Computed values

We ran DFT-PBEsol on ZrSiC₂ (No. 186) and found that its cell volume (Z = 2) is 104.9 Å³.
We ran SevenNet-0 (machine-learned potential) on ordered Mg₀.₅Zn₀.₅O (No. 8) and found that its cell volume (16 atoms) is 197.2 Å³.
We ran PET-MAD-S 1.6 (machine-learned potential) on Nb2P3 (Cmcm) and found that its cell volume is 319.1 Å³, its number of formula units Z is 4 and its volume per atom is 15.95 Å³.
We ran DFT-PBEsol on NiAg2CuSn2 (Immm) and found that its cell volume (12 atoms) is 208.6 Å³.
We ran PET-OMat-S+D3(BJ) (machine-learned potential) on zinc-blende CdTe (F-43m) and found that its cell volume is 277.8 Å³, its number of formula units Z is 4 and its volume per atom is 34.72 Å³.
When SrRuO3 (I4/mcm) is calculated with DFT-PBE, the cell volume (Z = 4) is 247.9 Å³.
When Ni₂CoPt₆Mg₃ (No. 12) is calculated with HSE03 (remark: doubtful), the cell volume (24 atoms) is 349.0 Å³.
We ran DFT-PBEsol on CdAg₄La₅ (No. 123) and found that its cell volume is 268.6 Å³ and its number of formula units Z is 1.
When Fe₂CeP₂ (No. 139) is calculated with MACE-MPA-0 (machine-learned potential), the cell volume (Z = 2) is 147.5 Å³.
When ZrY₂N₃ (No. 164) is calculated with HSE12s, the cell volume (6 atoms) is 80.31 Å³ and the volume per atom is 13.39 Å³.
We ran DFT-r2SCAN on Fe4Mn8In3Ga (Pm-3m) and found that its cell volume (16 atoms) is 235.7 Å³.
When AgSi₂As₃ (No. 9) is calculated with DFT-PBEsol, the cell volume is 528.1 Å³ and the number of formula units Z is 4.